Simulation summary

formula; space group; system; theory; result
triclinic C₆H₁₂AgN₂O₈; P1̄, triclinic; (001) in-plane biaxial strain of +2.4%; HSE06+D3(BJ); calculated band-gap energy 0.00 eV
tetragonal SnAl₂Te; I4̄2d, tetragonal; -; LDA; "hole effective mass m_h* harmonically averaged over directions 0.166 mₑ; modulus of rigidity (Hill average) 26.50 GPa; E_Hill 67.23 GPa; elastic modulus C11 72.37 GPa; elastic modulus C12 37.69 GPa"
trigonal TaGa₅La₃O₁₄; P321, trigonal; -; r2SCAN; "Bader volume averaged over La sites 19.0 Å^3; Bader volume averaged over Ga sites 8.6 Å^3; Bader volume averaged over Ta sites 9.8 Å^3; Bader volume averaged over O sites 14.1 Å^3"
tetragonal SnGa₆(101) slab; P4/nbm, tetragonal; d_slab = 9.4 Å; PBEsol; surface energy 0.61 J m⁻²
tetragonal NpCs₂S₂Cl₂; I4/mmm, tetragonal; -; r2SCAN+rVV10; effective mass of electrons in the (001) plane 1.9 mₑ
cubic Sn₂K₂O₃; -; free carriers (electrons); HSE06+SOC; "thermopower at room temperature for a doping level of 1e+18 cm⁻³ -502 μV K⁻¹; thermopower at room temperature for a doping level of 1e+19 cm⁻³ -306 μV K⁻¹; thermopower at room temperature for a doping level of 1e+20 cm⁻³ -130 μV K⁻¹; thermopower at room temperature for a doping level of 1e+21 cm⁻³ -62 μV K⁻¹"
monoclinic AsP₃; Pm, monoclinic; -; r2SCAN+rVV10; "Bader volume averaged over As sites 21.2 Å^3; Bader volume averaged over P sites 21.2 Å^3"
FeSi-type TcSi(210) slab; -; -; r2SCAN; surface energy 2.62 J m⁻²